Simulation summary

1. BiO2 in C2/c: DFT (r2SCAN) mean separation ⟨d⟩ between bismuth and its 4 closest neighbors 2.169 Å